According to r2SCAN meta-GGA, Li2MgBr4 (Cmmm) (+0.75% shear strain between [100] and [001]) has a lowest zone-center optical phonon frequency (negative if imaginary) of 67.35 1/cm.